FeAlSn (space group I4mm)
functional: PBEsol+DMFT
electronic specific heat coefficient: 31.08 mJ/(mol K²)

WC-type VN (space group P-6m2)
functional: PBEsol+DMFT
electronic specific heat coefficient: 0.516 mJ/(mol K²)
observed: VN (B1, Fm-3m): Sommerfeld coefficient = 8.6 mJ/(mol K²) (low-temperature specific heat)

Ti2Ag (space group P2/m)
functional: PBEsol+DMFT
electronic specific heat coefficient: 18.651 mJ/(mol K²)

Na2Rh (space group Fm-3m), 2 GPa
functional: PBEsol+DMFT
electronic specific heat coefficient: 31.80 mJ/(mol K²)

ThCr2Si2-type SmCo2P2, [001] axis strained uniaxially by +1.6%
functional: PBEsol+DMFT
electronic specific heat coefficient: 35.615 mJ/(mol K²)

Zr3VN2 (space group Amm2)
functional: PBEsol+DMFT
electronic specific heat coefficient: 9.204 mJ/(mol K²)

La5NiTe2 (space group Pbam)
functional: PBEsol+DMFT
electronic specific heat coefficient: 31.784 mJ/(mol K²)

Nb5AlC2 (space group P-6m2)
functional: PBEsol+DMFT
electronic specific heat coefficient: 12.160 mJ/(mol K²)

Zr4FeNiSb2 (space group Pm)
functional: PBEsol+DMFT
electronic specific heat coefficient: 17.608 mJ/(mol K²)

CaPd2As2P2 (space group Immm)
functional: PBEsol+DMFT
electronic specific heat coefficient: 1.925 mJ/(mol K²)

LaNi2Ga2 (space group I4/mmm)
functional: PBEsol+DMFT
electronic specific heat coefficient: 13.205 mJ/(mol K²)

C16 Zr2Ni (space group I4/mcm)
functional: PBEsol+DMFT
electronic specific heat coefficient: 7.836 mJ/(mol K²)
observed: Sommerfeld coefficient = 14.55 mJ/(mol K²) (CuAl2 type)

Sc2TiS4 (space group Cmmm), fixed Sc2HfS4 cell
functional: PBEsol+DMFT
electronic specific heat coefficient: 20.706 mJ/(mol K²)

AgCo2Sn4 (space group R-3m)
functional: PBEsol+DMFT
electronic specific heat coefficient: 10.955 mJ/(mol K²)

MgZr3Co3Ru (space group Cm)
functional: PBEsol+DMFT
electronic specific heat coefficient: 28.504 mJ/(mol K²)

IrPdNi2Si2 (space group P4mm)
functional: PBEsol+DMFT
electronic specific heat coefficient: 5.748 mJ/(mol K²)

Cr2MoVN4 (space group P3m1)
functional: PBEsol+DMFT
electronic specific heat coefficient: 15.392 mJ/(mol K²)

Ta2Mn2FeAl (space group Cmcm)
functional: PBEsol+DMFT
electronic specific heat coefficient: 62.94 mJ/(mol K²)

NbPb2S5Se (space group P3m1)
functional: PBEsol+DMFT
electronic specific heat coefficient: 9.846 mJ/(mol K²)

Rh2In3 (space group P-3m1)
functional: PBEsol+DMFT
electronic specific heat coefficient: 8.295 mJ/(mol K²)

D022 VAl3 (space group I4/mmm)
functional: PBEsol+DMFT
electronic specific heat coefficient: 3.192 mJ/(mol K²)

Co2Ru4Ni6Cu3 (space group C2/m)
functional: PBEsol+DMFT
electronic specific heat coefficient: 79.66 mJ/(mol K²)

CoTe5 (space group P2/m), at 3 GPa
functional: PBEsol+DMFT
electronic specific heat coefficient: 10.122 mJ/(mol K²)

Lu2Ni2Te (space group P-6m2)
functional: PBEsol+DMFT
electronic specific heat coefficient: 11.095 mJ/(mol K²)